First-principles data

Within r2SCAN+rVV10 with HSE06 band edges, Cu2MoSe4 in P-42m is found to have a n type limit below conduction band of -0.44 eV.